DFT results

formula; space group; functional; result
BaCa2F; Fd-3m; r2SCAN+rVV10; "unit cell volume 1221 Å³; number of formula units Z 8; volume per atom 38.16 Å³"
MgGa2S2Te2; No. 5; PBEsol; "unit cell volume 370.5 Å³; number of atoms in the cell 14; volume per atom 26.46 Å³"
CaWN3; No. 12; r2SCAN; unit cell volume (Z = 4) 289.4 Å³
NaPt2O4; No. 2; r2SCAN+rVV10; cell volume (Z = 2) 185.2 Å³
Cd2SnO4; No. 148; r2SCAN; "unit cell volume (hexagonal axes, Z = 18) 1929 Å³; volume per atom 15.31 Å³"
FeIrMnGa; No. 216; r2SCAN; unit cell volume (Z = 4) 216.3 Å³
K3Na2TlF6; C2/m; r2SCAN; "unit cell volume 411.6 Å³; number of formula units Z 2"
rock-salt ScSb; Fm-3m; LDA; conventional cell volume (8 atoms) 189.2 Å³